Computed values

Task: estimate the r2SCAN meta-GGA result for rhombohedral Sr3(BO3)2 (space group R-3c).
Answer: Sr-site Vzz 8.82 ×10²¹ V/m², Sr quadrupolar asymmetry parameter ηQ 0.02, magnitude of the Sr quadrupole coupling constant 65.1 MHz, highest-frequency Sr NQR line 10.8 MHz, B-site Vzz 2.68 ×10²¹ V/m² and B quadrupolar asymmetry parameter ηQ 0.00

Q: What does r2SCAN meta-GGA give for the point defect Si_B in cubic CsB3H3 (space group Fm-3m) (1/24 substitution)?
A: The unit cell dimension a is 9.624 Å and the ΔV_atom/V_atom is 1.863 %.

Q: What does r2SCAN meta-GGA give for LiV2Se4 (space group C2/m)?
A: The magnetisation μ0M is 0.25 T and the electron spin polarisation at εF is 90 %.

Task: estimate the r2SCAN+U result for Ba2SrPuO6 (space group P21/c).
Answer: ΔHf -3.08 eV atom⁻¹
In experiments on Ba2SrPuO6 (phase not stated), the formation enthalpy is -3023.3 kJ/mol (single crystal, 298.15 K).